First-principles data

[r²SCAN + spin-orbit coupling] orthorhombic Pd2As [Cmc2_1], p-type transport (remark: The undoped crystal's own electrons and holes change the coefficient by 10 μV/K or more up to 10²¹ per cm³ at 300 K, up to 10²¹ at 600 K and up to 10²¹ at 900 K, and the second set's often at heavier doping and lower temperature too. Those values, of which some even have their sign reversed, hang on the overlap, and on giving electrons and holes the same relaxation time. r2SCAN can close a real gap. HSE06 gives these bands no gap): largest ratio of power factor to scattering time at 600 K = 0.097 ×10¹⁰ W/(m K² s), largest ratio of power factor to scattering time at 900 K = 0.70 ×10¹⁰ W/(m K² s)
[r2SCAN] rhombohedral GaAu2CuSc4 [R-3m]: main component V_zz of the EFG tensor at Cu = 0.13 ×10²¹ V/m², electric field gradient asymmetry η at the copper nucleus = 0.00, size of the Cu NMR quadrupolar coupling C_Q = 0.702 MHz, highest zero-field quadrupole resonance frequency of the Cu nuclei = 0.351 MHz, main component V_zz of the EFG tensor at Ga = -0.43 ×10²¹ V/m², electric field gradient asymmetry η at the gallium nucleus = 0.00
[r2SCAN] orthorhombic AlGa2Ir2CoTi3 [Amm2]: modulus of elasticity in shear = 89.7 GPa, elastic modulus (E) = 232 GPa, Poisson's ratio σ = 0.29, D_calc = 9.57 g/cc, bulk modulus −V(∂P/∂V) = 186 GPa, universal anisotropy index A^U = 0.07
[r²SCAN+U] Hg2CrPaO6 [R-3]: avg. Bader charge (Hg) = 1.02 e, avg. Bader charge (Cr) = 1.93 e, avg. Bader charge (Pa) = 2.94 e, avg. Bader charge (O) = -1.15 e